Compound	Space group	System	Theory	Remark	Result
Y4PtAl	F-43m	-	r2SCAN meta-GGA	-	Y 4d partial density of states at the Fermi level per eV per Y atom 0.98; Pt 5d partial density of states at the Fermi level per eV per Pt atom 0.15; Al 3p partial density of states at the Fermi level per eV per Al atom 0.42
MnV3S8	P63mc	at 300 K	r2SCAN meta-GGA	-	frequency below which phonons contribute 50% of κ_L 50 1/cm; frequency below which phonons contribute 90% of κ_L 91 1/cm
tetragonal ZnP2(001) grown on orthorhombic Cs2S3(010)	-	-	r2SCAN+rVV10 with HSE06 band edges	-	valence band offset E_v(ZnP2) − E_v(Cs2S3) 0.99 eV; conduction band offset E_c(ZnP2) − E_c(Cs2S3) 0.69 eV
Sm2Mn3Sb4S12	C2/m	-	HSE06, corrected for spin-orbit coupling	-	enthalpy of formation -1.0 eV atom⁻¹
Ti6C2O3N	C2/m	-	r2SCAN meta-GGA	-	EFG tensor eigenvalue V_zz for C 0.25 ×10²¹ V/m²; η_Q(C) 0.04; EFG tensor eigenvalue V_zz for N 0.70 ×10²¹ V/m²; η_Q(N) 0.07; magnitude of C_Q(N) 0.344 MHz; highest ν_NQR(N) 0.264 MHz
C9H9Br3N2O3	P-1	-	r2SCAN+rVV10	-	computed smallest direct gap 3.59 eV
Y6RhZn5	Cmmm	-	r2SCAN meta-GGA	-	ε_2^inter(3 eV) 12; ε_2^inter(5 eV) 6.2
BaCa5Zn4	P4/mmm	-	r2SCAN meta-GGA	-	wavelength of the dip in reflectivity 620 nm; reflectance at the dip minimum 56 %
crystalline TiAlN2 gate on a-Al2O3, with 2 O/nm² at the interface	-	-	r2SCAN with HSE06 band edges	a learned potential made the glass; doubtful	Φ_Bp 4.391 eV
MgV4O9	P4/n	-	HSE06 hybrid DFT	-	largest absolute integrated magnetization in any V atomic sphere 0.71 μB
AgIn3Sb2Te2	P-4m2	-	r2SCAN+SOC	The undoped crystal's own electrons and holes change the coefficient by 10 μV/K or more up to 10¹⁹ per cm³ at 300 K, up to 10¹⁹ at 600 K and up to 10²⁰ at 900 K, and the second set's often at heavier doping and lower temperature too. Those values, of which some even have their sign reversed, hang on the gap, and on giving electrons and holes the same relaxation time. r2SCAN usually makes a gap too narrow. HSE06 gives these bands a gap of 0.27 eV	a-axis electrical conductivity per relaxation time σ/τ of the undoped material at 300 K 0.35 ×10¹⁸ per Ω m s; a-axis electrical conductivity per relaxation time σ/τ of the undoped material at 600 K 1.0 ×10¹⁸ per Ω m s; a-axis electrical conductivity per relaxation time σ/τ of the undoped material at 900 K 2.1 ×10¹⁸ per Ω m s; undoped electrical conductivity over relaxation time along the c axis at 300 K 0.28 ×10¹⁸ per Ω m s; undoped electrical conductivity over relaxation time along the c axis at 600 K 0.90 ×10¹⁸ per Ω m s; undoped electrical conductivity over relaxation time along the c axis at 900 K 1.8 ×10¹⁸ per Ω m s
Co2Cu3Fe3	Pm	-	DFT (PBEsol)	-	mean distance between the iron site and the 12 closest atoms 2.498 angstrom
C16H10F10KNO	P-1	-	r2SCAN+rVV10	-	mean Bader effective charge Q_B of K 0.89 e; mean Bader effective charge Q_B of C 0.50 e; mean Bader effective charge Q_B of O -1.14 e; mean Bader effective charge Q_B of N -1.29 e; mean Bader effective charge Q_B of H 0.02 e; mean Bader effective charge Q_B of F -0.67 e
tetragonal K2HgO2(001)/hexagonal ZnO(11-20) junction	-	-	r2SCAN+rVV10	-	ideal work of separation (W_sep) 0.816 J/m2; smallest cross-interface atomic separation 2.21 angstrom; interfacial dipole shift -4.71 eV
C20H14O4	P-1	-	HSE06 hybrid DFT	-	computed E_gap 3.1 eV
La2NiSn	Pnma	-	r2SCAN meta-GGA	-	enthalpy of formation -0.7 eV atom⁻¹
BaNiSn3	I4mm	-	r2SCAN meta-GGA	-	d_NN(Ni–Sn) 2.55 angstrom; d_NN(Ba–Sn) 3.51 angstrom
Y2ZnSe4	Fd-3m	-	HSE06+SOC	-	Seebeck coefficient S of the undoped material at 600 K -391 uV/K; Seebeck coefficient S of the undoped material at 900 K -269 uV/K
AuBi2As	R3m	-	r2SCAN+rVV10	-	number of electrons in occupied 4s states per As atom 1.8; arsenic 4s band centre (filled states only, Fermi level at zero) -10.55 eV; number of electrons in occupied 4p states per As atom 3.5; arsenic 4p band centre (filled states only, Fermi level at zero) -2.96 eV
ZnIn2TeSe3	P1	Mg on In's site, site 1a at 0.49 0.52 0.0	HSE06 hybrid DFT	further charges may be stable	transition level ε(0/−) measured from the VBM 0.04 eV; transition level ε(0/−) measured down from the CBM 1.62 eV
Mg2ZnN2	I4/mmm	Li atom occupying a Mg lattice site	r2SCAN with HSE06 band edges	-	transition level ε(0/−) measured from the VBM 0.08 eV; transition level ε(0/−) measured down from the CBM 1.25 eV
Li2BaZrO4	I-42m	-	HSE06+BSE	-	lowest direct exciton binding energy 0.535 eV; n at 589 nm including e–h interaction 2.003
Bi5Cu2O12	C2/m	-	HSE06 hybrid DFT	-	computed E_g (one spin channel) 2.01 eV
Co7NiSi16	Fm-3m	-	r2SCAN meta-GGA	-	λ 0.33; partial λ of the lowest three phonon branches relative to λ_tot 13 %; T_c 0.00 K; anisotropic T_c 0.10 K; electronic specific heat coefficient γ including electron-phonon enhancement 21 mJ/(K² mol of formula units); total density of states at E_F (spin up + spin down) 0.28 per eV per atom